MoTe₂O₇ [P2₁/c]; r²SCAN; volumetric mass density: 5.13 g/cm^3; decomposition energy (negative if stable): -9 meV per atom; E_coh per atom: 4.48 eV atom⁻¹
CaSe₂ [Pna2₁]; HSE; volumetric mass density: 4.143 g/cm^3; avg. NN distance rNN: 2.602 Å; lattice parameter along the a axis: 8.895 Å; b: 4.577 Å; lattice parameter c: 7.797 Å; average distance from the Se site to its first coordination shell: 2.424 Å
TaS₂IBr [P1̄]; r2SCAN+D3(BJ); volumetric mass density: 5.659 g/cm^3; avg. NN distance rNN: 2.439 Å; lattice parameter along the a axis: 6.591 Å; b: 6.785 Å; lattice parameter c: 7.682 Å; avg. NN distance at the Ta site (9 neighbors): 2.683 Å
Mn₄Co₂Bi [Cmcm]; r²SCAN; volumetric mass density: 7.84 g/cm^3; decomposition energy (negative if stable): 131 meV per atom; E_coh per atom: 3.59 eV atom⁻¹; DOS at the Fermi level: 0.40 per eV per atom
CaRu₂Si [Pmma]; r²SCAN; volumetric mass density: 6.06 g/cm^3; E_coh per atom: 4.99 eV atom⁻¹; DOS at the Fermi level: 0.785 per eV per atom
Ca₂InPN₄ [Pmn2₁]; r²SCAN; volumetric mass density: 4.09 g/cm^3; decomposition energy (negative if stable): 158 meV per atom; E_coh per atom: 4.50 eV atom⁻¹
Sr₃In₄Sn₄ [Immm]; r²SCAN (remark: elastically unstable); volumetric mass density: 5.84 g/cm^3
Ti₂SiN₄ [C2/m]; r²SCAN; volumetric mass density: 4.06 g/cm^3; decomposition energy (negative if stable): 112 meV per atom; E_coh per atom: 6.19 eV atom⁻¹
YNiHfN₃ [Cmcm]; r²SCAN; volumetric mass density: 8.74 g/cm^3; E_coh per atom: 6.28 eV atom⁻¹; DOS at the Fermi level: 0.066 per eV per atom
ZnTi₂VN₂ [P6₃/mmc]; GGA-PBEsol; volumetric mass density: 5.87 g/cm^3; decomposition energy (negative if stable): 185 meV per atom; DOS at the Fermi level: 0.66 per eV per atom
Li₅Si₂B₁₂ [Amm2]; r²SCAN; volumetric mass density: 1.80 g/cm^3; decomposition energy (negative if stable): 72 meV per atom; E_coh per atom: 5.00 eV atom⁻¹
Mg₁₁InSe₄S₈ [P1], nonmagnetic calculation; r2SCANh; volumetric mass density: 2.73 g/cm^3